Calculated properties

Task: estimate the r²SCAN result for Cu₂ZnZr₃ in Cmmm, no. 65.
Answer: unscreened intraband plasma energy 3.13 eV, unscreened plasma energy (minimum over polarisation directions) 3.00 eV, energy of the lowest plasmon mode 14.64 eV, plasmonic quality factor −ε1/ε2 at 633 nm 0.01, solar absorptance αs (opaque) 44 % and luminous transmittance of a 10 nm thick film 27 %